| formula | space group | case | method | remark | result |
|---|---|---|---|---|---|
| Y2Fe2RhIr2B4 | Fmmm, orthorhombic | Mössbauer signal from 57Fe nuclei | r²SCAN | - | Fe isomer shift relative to α-Fe -0.15 mm/s; electric quadrupole splitting at the iron nucleus -0.14 mm/s; principal component of the electric field gradient at the iron site -0.77 ×10²¹ V/m²; quadrupole asymmetry parameter for iron 0.74 |
| magnesium cobalt arsenide (Mg2Co12As7) | P-6, hexagonal | - | r²SCAN | - | per-atom electron population of the occupied Co(3d) states 8.0; centre of gravity of the occupied Co 3d states with respect to the Fermi energy -2.05 eV; per-atom electron population of the occupied As(4s) states 1.6; centre of gravity of the occupied As 4s states with respect to the Fermi energy -12.73 eV; per-atom electron population of the occupied As(4p) states 3.9; centre of gravity of the occupied As 4p states with respect to the Fermi energy -5.22 eV |
| SrAg2SnSe2S2 | C2, monoclinic | - | r2SCAN+SOC | The undoped crystal's own electrons and holes change the coefficient by 10 μV/K or more up to 10¹⁸ per cm³ at 600 K and up to 10¹⁹ at 900 K, and the second set's often at heavier doping and lower temperature too. Those values hang on the gap, and on giving electrons and holes the same relaxation time. r2SCAN usually makes a gap too narrow. HSE06 gives these bands a gap of 0.83 eV | thermopower S at 300 K (undoped, direction of third-highest electrical conductivity) -261 uV/K; thermopower S at 600 K (undoped, direction of third-highest electrical conductivity) -153 uV/K; thermopower S at 900 K (undoped, direction of third-highest electrical conductivity) -106 uV/K |
| Ca2SnSe3 | P-3m1 | - | r2SCAN+rVV10 | without LO-TO splitting | highest Γ-point phonon frequency 253 cm^-1 |
| TlPN2 | Fd-3m, cubic | - | HSE06 | - | calculated direct gap E_g,dir 1.996 eV |
| manganese zirconium niobium oxide (MnZrNbO6) | P42nm, tetragonal | - | r2SCAN+U | - | Zr NQCC (absolute value) 32.5 MHz; highest ν_NQR(Zr) 9.63 MHz; principal component of the electric field gradient at the niobium site -10.3 ×10²¹ V/m²; quadrupole asymmetry parameter for niobium 0.51; Nb NQCC (absolute value) 79.6 MHz; highest ν_NQR(Nb) 13.0 MHz |
| silver indium aluminum oxide (Ag2InAlO4) | P-3m1, trigonal | Si on the Al site, in equilibrium with the phases into which the crystal would decompose | r2SCAN with HSE06 band edges | further charges may be stable | energy of formation for net charge 0 with the electron chemical potential at the VBM 2.62 eV |
| CrFeNi2 intermetallic | P4/mmm, tetragonal | - | r²SCAN | - | N(E_F) 0.48 per eV per atom |
| yttrium scandium sulfide (YSc3S6) | P21/m, monoclinic | - | HSE06+SOC | - | undoped Seebeck coefficient along the best-conducting direction at 900 K 576 uV/K; undoped Seebeck coefficient along the second-best conducting direction at 900 K -509 uV/K |
| CdZn4SeTe4 | R3m, rhombohedral | +1.2% biaxial strain in the (10-10) plane | PET-MAD-S 1.6 (machine-learned potential) | without LO-TO splitting | highest Γ-point phonon frequency 216 cm^-1 |
| RbKSbF5 | Cmcm | - | r2SCAN+rVV10 | - | calculated E_g^dir 5.39 eV; calculated band gap including spin-orbit coupling 5.22 eV |
| MnPt5Ni6 intermetallic | Cmmm, orthorhombic | - | r²SCAN | - | calculated band gap 0.0 eV |
| melt-quenched amorphous MgAlSiOx (Mg:Al:Si = 40:39:21) | - | - | r2SCAN+rVV10 | a learned potential made the glass | material density 2.894 g/cm³; E-modulus 119.052 GPa; average cation coordination 4.506; mean bond length ⟨d⟩ 1.863 Å; formation energy relative to the pure elements -3.069 eV atom⁻¹ |
| lanthanum vanadium oxide (LaV3O9) | P21/m, monoclinic | O vacancy, site 2e at 0.07 0.25 0.35 | r2SCAN with HSE06 band edges | further charges may be stable | number of unpaired electrons in the +2 charge state 0.00; number of unpaired electrons in the +1 charge state 1; number of unpaired electrons in the 0 charge state 2 |
| La2Pd2Bi | P4/mbm | (100) surface, ending in half a plane of Bi over Pd | r2SCAN+rVV10 | - | specific surface energy 1.2 J/m2 |
| SrTiO3(110)/KHgF3(110) stack | - | - | r2SCAN+rVV10 with HSE06 band edges | - | barrier height for holes going from SrTiO3 to KHgF3 0.293 eV; barrier height for electrons going from KHgF3 to SrTiO3 1.46 eV |
| yttrium platinum selenide (Y5PtSe4) | I4/mmm, tetragonal | - | r²SCAN | - | Y 4d contribution to N(E_F) in states per eV per Y atom 0.77; Pt 5d contribution to N(E_F) in states per eV per Pt atom 0.14; Se 4p contribution to N(E_F) in states per eV per Se atom 0.067 |
| selenium disulphide | C2, monoclinic | - | r2SCAN+rVV10 | - | stiffness coefficient c46 6.6 GPa |
| Ag2CuPTe4 | I-4, tetragonal | interstitial Mg | r2SCAN+rVV10, against HSE06's band edges | - | deepest defect energy level (above the VBM or below the CBM, whichever is closer) 0.13 eV |
| C4H7CdIN2OS2 | P21/c, monoclinic | - | r2SCAN+rVV10 | - | ΔE_f -0.3 eV atom⁻¹ |
| Sr5Mg | P-62m | (10-10) surface, 6.1 Å film | GGA-PBEsol | - | electron work function 2.6 eV |
| calcium titanium nitride (CaTiN2) | R-3m, rhombohedral | - | r²SCAN | - | Ti NQCC (absolute value) 3.41 MHz; highest ν_NQR(Ti) 0.730 MHz; principal component of the electric field gradient at the nitrogen site -0.20 ×10²¹ V/m²; quadrupole asymmetry parameter for nitrogen 0.00; N NQCC (absolute value) 0.100 MHz; highest ν_NQR(N) 0.075 MHz |
| FeNbO3F | P21/m, monoclinic | - | r2SCAN+U | - | phonon contribution to the Helmholtz free energy (T = 50 K) 63 meV/atom; phonon contribution to the Helmholtz free energy (T = 100 K) 61 meV/atom; phonon contribution to the Helmholtz free energy (T = 200 K) 51 meV/atom; phonon contribution to the Helmholtz free energy (T = 298 K) 33 meV/atom; phonon contribution to the Helmholtz free energy (T = 600 K) -60 meV/atom; phonon contribution to the Helmholtz free energy (T = 1000 K) -239 meV/atom |
| Ba2Sr2As2O | I4/mmm, tetragonal | valence-band holes | HSE06+SOC | - | 600 K Seebeck coefficient when doped to 1e+18 carriers per cubic centimeter 487 uV/K; 600 K Seebeck coefficient when doped to 1e+19 carriers per cubic centimeter 294 uV/K; 600 K Seebeck coefficient when doped to 1e+20 carriers per cubic centimeter 134 uV/K; 600 K Seebeck coefficient when doped to 1e+21 carriers per cubic centimeter 72 uV/K |
| BaCaSb | P4/nmm | - | r²SCAN | - | wavenumber of the lowest-lying optical phonon at the Brillouin zone centre (negative if imaginary) 44.36 cm^-1 |
| Zr4Co7Ga6 intermetallic | Im-3m, cubic | - | r²SCAN | - | Ga NQCC (absolute value) 14.9 MHz; highest ν_NQR(Ga) 7.44 MHz |
| titanium silver carbide (Ti2AgC) | R-3m, rhombohedral | - | r²SCAN | - | per-atom electron population of the occupied Ti(3d) states 2.8; centre of gravity of the occupied Ti 3d states with respect to the Fermi energy -2.22 eV; per-atom electron population of the occupied Ag(4d) states 9.8; centre of gravity of the occupied Ag 4d states with respect to the Fermi energy -4.80 eV; per-atom electron population of the occupied C(2p) states 3.4; centre of gravity of the occupied C 2p states with respect to the Fermi energy -3.54 eV |
| potassium sodium iridium chloride (K2NaIrCl6) | I4/m, tetragonal | - | r2SCAN+rVV10 | - | calculated band gap 2.1 eV |
| strontium niobium oxide (Sr6NbO8) | Fm-3m, cubic | - | HSE06 | - | magnitude of the largest Nb magnetic moment within atomic spheres 0.46 μB |
| TiAlN2(001) [rock salt (100)]/cubic CdS(100) | - | - | r2SCAN+rVV10 with HSE06 band edges | this method failed a lab check: a barrier's change between two metals on one substrate | n-type barrier height -0.205 eV; p-type barrier height 2.31 eV |
| wurtzite ZnO | P63mc | Sn on Zn's site next to Sn on Zn's site | PBE0 | Sn_Zn–Sn_Zn(+4) may not be converged | metastable (4+/3+) thermodynamic transition level above the valence band edge 1.91 eV |
| HfTcRhSn intermetallic | F-43m, cubic | - | r²SCAN | - | 400–700 nm absorption cross section per volume of a sphere in water in the small-particle limit 9.4 μm²/μm³; 700–1350 nm absorption cross section per volume of a sphere in water in the small-particle limit 1.8 μm²/μm³ |